DFT results

At the DFT (r2SCAN) level, alpha-Sn [Fd-3m] shows a conventional cell volume (8 atoms) of 282.9 Å³.